Calculated properties

According to revPBE, rhombohedral Cu2F3 (space group R-3c) (remark: another spin order may be lower) has a total magnetic moment per formula unit of 1.0 μB. At the r²SCAN+rVV10 level, rhombohedral As3KZn4 (space group R-3m) shows a total magnetic moment per formula unit of 0.00 μB. According to r²SCAN, tetragonal Ni2O6Re (space group P42/mnm) (remark: another spin order may be lower) has a total magnetic moment per formula unit of 3.00 μB. According to r²SCAN+rVV10, monoclinic KO5Sc3 (space group C2/m) has a total magnetic moment per formula unit of 0.00 μB. At the r²SCAN+U level, monoclinic CsCuF6Fe (space group C2/c) shows a total magnetic moment per formula unit of 0.00 μB. According to r²SCAN, WBe4Cd3Sn8P16 (space group I-4) has a total magnetic moment per formula unit of 0.00 μB. At the PBE level, tetragonal CaMnO2S (space group P4/mmm) shows a total magnetic moment per formula unit of 0.00 μB. According to r²SCAN, triclinic Au7Ba4F32Sb (space group P1) has a total magnetic moment per formula unit of 0.00 μB.